Task: estimate the PBEsol result for Ti10O13 (C2/m).
Answer: unit cell volume 449.0 Å³, number of atoms in the cell 46 and volume per atom 9.760 Å³

Q: What does PBEsol give for MgLaCo2P2 (P-3m1)?
A: The unit cell volume is 91.68 Å³ and the number of atoms in the cell is 6.